Within HSE, orthorhombic Ag1 In1 Se3 Sr1 [Cmcm, No. 63] is found to have a unit cell volume (Z = 4) of 599.7 Å³.

hexagonal Ge1 Ta1 Ti1 [P-62m, No. 189] was studied in MACE-MPA-0 (machine-learned potential), where its cell volume V equals 144.9 Å³, its number of formula units Z equals 3 and its volume per atom equals 16.10 Å³.

orthorhombic Al1 As2 B4 Sb3 [Imm2, No. 44] was studied in GGA-PBEsol, where its volume of the unit cell (20 atoms) equals 352.7 Å³ and its volume per atom equals 17.64 Å³.

Within r2SCAN+rVV10, tetragonal Bi1 F4 [I4/mmm, No. 139] is found to have a volume of the unit cell (20 atoms) of 300.0 Å³.

Within N12-SX, tetragonal As1 Ca2 Mg1 N1 [P4/mmm, No. 123] is found to have a cell volume of 94.57 Å³ and a number of atoms in the cell of 5.

Within HISS, tetragonal Ge1 V1 Zr1 [I4/mmm, No. 139] is found to have a unit cell volume (12 atoms) of 198.6 Å³ and a volume per atom of 16.55 Å³.

rhombohedral Al1 Ga1 O3 [R3c, No. 161] was studied in SevenNet-0+D3(BJ) (machine-learned potential), where its unit cell volume (hexagonal axes) equals 275.6 Å³ and its number of atoms in the cell equals 30.

rhombohedral F6 Ga1 K1 Rb2 [R3, No. 146] was studied in r²SCAN, where its unit cell volume (hexagonal axes, 30 atoms) equals 532.8 Å³.

Within LDA, tetragonal O8 Rb3 Ta1 [I-42m, No. 121] is found to have a cell volume of 367.3 Å³, a number of atoms in the cell of 24 and a volume per atom of 15.30 Å³.

rhombohedral ordered Hf1.5Zr1.5N [R32, No. 155] was studied in PET-MAD-S 1.6 (machine-learned potential), where its cell volume V (hexagonal axes, 24 atoms) equals 423.7 Å³.

Ni2Si3 [P63/mmc] was studied in r²SCAN, where its volume of the conventional unit cell equals 128.2 Å³ and its number of atoms in the cell equals 10.

Within MACE-MPA-0 (machine-learned potential), hexagonal Pd5 Pt1 [P-62m, No. 189] is found to have a unit cell volume of 93.44 Å³ and a number of atoms in the cell of 6.